Computed values

r2SCAN+rVV10 predicts that AgInSnTe$_4$ (I$\bar{4}$, No. 82) has a vibrational free energy (50 K) of 17 meV/atom, a vibrational free energy (100 K) of 9 meV/atom, a vibrational free energy (200 K) of -23 meV/atom, a vibrational free energy (298 K) of -66 meV/atom, a vibrational free energy (600 K) of -243 meV/atom and a vibrational free energy (1000 K) of -538 meV/atom.

HSE gives LuScCu2O2Se2 (P4mm) (at 5 GPa) a change in volume of -4.777 %.

r2SCAN with HSE06 band edges gives an O-for-As substitution in SrGa$_2$As$_2$ (P2/m, No. 10) (2n site at (0.26, 0.5, 0.53)) (remark: further charges may be stable) a zero phonon line (electron capture at charge 0) of 0.41 eV, a relaxation energy (electron capture at charge 0) of 0.21 eV, a mean phonon energy (electron capture at charge 0) of 19 meV, a lower bound on the Huang Rhys factor (electron capture at charge 0) of 11.2 and a classical barrier to nonradiative capture (electron capture at charge 0) of 0.05 eV.

r²SCAN predicts that Ba$_2$V$_5$SbAs$_4$ (I4/m, No. 87) has a formation energy of -0.72 eV per atom.